Computed values

At the r2SCAN+rVV10 level, In2TeSe4 (I4/m) shows a m*_DOS (electrons) of 0.59 m_0, a N_c at 300 K of 1.2e+19 cm⁻³, an energy separation between the two lowest conduction bands of 0.99 eV, a hole effective mass m_h* of 1.6 m_0, a hole DOS mass m_dh of 8.9 m_0 and a N_V (300 K) of 6.7e+20 cm⁻³.
According to r²SCAN, RhNaCs2F6 (Fm-3m, no. 225) ((001) in-plane biaxial strain of +1.5%) has a lowest ω_opt(Γ) (< 0 if imaginary) of 74.48 cm⁻¹, a mean electronic dielectric constant ε_∞ of 2.462, an orientationally averaged refractive index in the long-wavelength limit of 1.569 and a birefringence Δn (n_e − n_o) of -0.002.
At the r²SCAN level, CuPtNi2 (I-4m2, no. 119) shows a net magnetization of 0.46 μ_B/atom.
At the r2SCAN+rVV10 shifted to the HSE06 gap level, C10H7F3O3 (P-1, no. 2) shows a refractive index at 589 nm in a direction 30° from the b axis of 1.50, a refractive index at 589 nm at 42° to the c axis of 1.79 and a n (λ = 589 nm, E at 40° to a) of 1.91.